DFT results

tetragonal MgGeAs<sub>2</sub>(001) on cubic Si(100), lattice match 2 | r2SCAN+rVV10 | shortest distance across: 2.39 Å
ScCuAgAl3 (P63/mmc) | PET-OMAD-S (machine-learned potential) (remark: doubtful: the cell and its end members may not have kept one structure) | energy of mixing from ScCu2Al3 and ScAg2Al3 in the P6/mmm structure: 19.91 meV/atom
L12 GaFe<sub>3</sub> | PBEsol+DMFT | largest lasting moment of a d shell in the paramagnet: 1.764 μB | largest instantaneous moment of a d shell: 2.317 μB
TiCrFeAl (F-43m) | r²SCAN | mean Bader charge (Ti): 1.17 e | mean Bader charge (Cr): -0.40 e | mean Bader charge (Fe): -1.71 e | mean Bader charge (Al): 0.94 e
GeH on HfS2 | r2SCAN+rVV10 (remark: unreliable, as it has next to no gap) | binding energy: 8.93 meV/Å² | spacing: 2.576 Å | interface dipole: -0.091 eV
V2MoFe (P4/mmm) | r²SCAN | resistivity times mean free path along worst axis: 10.4 ×10⁻¹⁶ Ω m² | spin polarisation of current: -23 %
hexagonal ZnO(11-20) covered by orthorhombic ZrO<sub>2</sub>(210) | r2SCAN+rVV10 with HSE06 band edges | valence offset (film less substrate): -0.181 eV | conduction offset (film less substrate): 2.80 eV
InScTe<sub>3</sub> (#36), Mg<sub>Sc</sub> | DD-RSH-CAM | transition level above valence band (0/-1): 0.03 eV | transition level below conduction band (0/-1): 1.30 eV
FeCsBP<sub>3</sub>O<sub>11</sub> (#62) | r2SCAN+U | shear modulus: 46.8 GPa | Young's modulus: 120 GPa | Poisson ratio: 0.28 | density: 3.32 g/cm³ | hydrostatic bulk modulus: 89.3 GPa | universal anisotropy index: 0.33 [lab value: FeCsBP3O11 (phase not stated): density = 3.434 g/cm³ (orthorhombic, calculated from X-ray cell)]
GaSb(001)/Ti<sub>5</sub>Sn<sub>3</sub> interface | r²SCAN | interface energy: 0.30 J/m²
Cd<sub>2</sub>BiLuO<sub>6</sub> (#148) | r²SCAN | mean Bader charge (Lu): 2.24 e | mean Bader charge (Bi): 2.64 e | mean Bader charge (Cd): 1.29 e | mean Bader charge (O): -1.24 e
RbLiB<sub>2</sub>H<sub>8</sub> (#36) | HSE | electronic permittivity: 2.42 | refractive index: 1.55 | birefringence: 0.022 | reflectance below the gap: 0.047 | electronic polarisability: 9.59 Å³ per formula unit
RbCuFe2Br8 (C2/m) | r2SCAN+U+rVV10 | energy above hull: 76 meV/atom | density: 4.00 g/cm³
ZnNa<sub>2</sub>GeBr<sub>6</sub> (#146) | r2SCAN+rVV10 | field gradient Vzz (Zn): 13.7 ×10²¹ V/m² | field gradient's asymmetry (Zn): 0.00 | quadrupole coupling size (Zn): 40.3 MHz | highest NQR line (Zn): 12.1 MHz | field gradient Vzz (Ge): -3.34 ×10²¹ V/m² | field gradient's asymmetry (Ge): 0.00
Ba2BiVO6 (Cmc21), electrons | r2SCAN+SOC | Seebeck coefficient at 300 K (doping 1e+18 per cm³): -600 μV/K | Seebeck coefficient at 300 K (doping 1e+19 per cm³): -402 μV/K | Seebeck coefficient at 300 K (doping 1e+20 per cm³): -206 μV/K | Seebeck coefficient at 300 K (doping 1e+21 per cm³): -30 μV/K
ordered TiGe<sub>0.5</sub>Si<sub>0.5</sub> (#11) | r²SCAN | mean on site force constant (Ti): 175 N/m | mean on site force constant (Ge): 180 N/m | mean on site force constant (Si): 207 N/m
AuNi<sub>5</sub> (#65) | r²SCAN | magnetisation: 0.61 T | spin polarisation at Fermi level: -78 %
Li<sub>2</sub>C<sub>2</sub> (#71) | r²SCAN | mean phonon frequency (Li): 360 cm-1 | mean phonon frequency (C): 555 cm-1
ScGdO<sub>3</sub> (#167), 155Gd Mössbauer spectrum | r²SCAN | isomer shift against a source in SmPd3 (Gd): 0.59 mm/s | quadrupole coupling (Gd): 13.93 mm/s | field gradient Vzz (Gd): 31.7 ×10²¹ V/m² | field gradient's asymmetry (Gd): 0.00
ZrYBaN3 (#15) | G0W0 with the Wannier-Mott model (from r2SCAN) (remark: with the binding by the Wannier-Mott model) | calculated optical gap by G0W0 and the Bethe-Salpeter equation: 2.37 eV | energy of the lowest direct exciton by G0W0 and the Bethe-Salpeter equation: 2.42 eV
AuIr<sub>2</sub>RhLa<sub>6</sub> (#146) | r²SCAN | absorption of a small sphere in water (400 to 700 nm): 17 μm²/μm³ | absorption of a small sphere in water (700 to 1350 nm): 6.6 μm²/μm³
LiH<sub>3</sub>N<sub>3</sub>C<sub>3</sub>O<sub>3</sub>Cl (#160), neutral V<sub>O</sub>, calculated in a cell of 28 atoms | HSE | mean outward shift of the defect site's first shell of neighbours: -0.178 Å | largest shift of a host atom: 0.179 Å
CuFe<sub>3</sub>Nb<sub>2</sub> (#194) | r²SCAN | calculated band gap: 0.00 eV
In<sub>9</sub>Ni<sub>4</sub>Y<sub>11</sub> (#65), (010) surface plane, 2 In termination above 2 Y | r²SCAN | tensile surface stress averaged over directions: 0.5 N/m
ordered Ba<sub>0.75</sub>Sr<sub>0.25</sub>PdTe (#5) | MACE-MPA-0 (machine-learned potential) | transverse speed of sound in a polycrystal: 1.756 km/s | elastic Debye temperature: 188.1 K
TiCu<sub>4</sub>S<sub>4</sub> (#121), (001) surface plane | r²SCAN | surface energy: 0.35 J/m²
α-Ca(BH4)2 (Fddd) | r²SCAN | formation energy: -0.41 eV per atom
Bi<sub>3</sub>Rh (#62), (102) surface plane | r2SCAN+rVV10 | surface energy: 0.49 J/m²
SnBa<sub>2</sub>S<sub>3</sub>F<sub>2</sub> (#62), n-type conduction | HSE06+SOC | Seebeck coefficient at 600 K (doping 1e+18 per cm³): -593 μV/K | Seebeck coefficient at 600 K (doping 1e+19 per cm³): -396 μV/K | Seebeck coefficient at 600 K (doping 1e+20 per cm³): -207 μV/K | Seebeck coefficient at 600 K (doping 1e+21 per cm³): -51 μV/K
ScZrGe4 (Amm2) | r²SCAN | reflectance (450 nm): 53 % | reflectance (550 nm): 55 % | reflectance (633 nm): 58 % | reflectance (650 nm): 59 %
TaV<sub>2</sub>TiC<sub>4</sub> (#25) | GGA-PBEsol | formation energy: -0.66 eV per atom
Sn<sub>2</sub>Pd<sub>6</sub>As (#189) | r²SCAN | nearest neighbours (Pd–As): 2.52 Å | nearest neighbours (Pd–Sn): 2.65 Å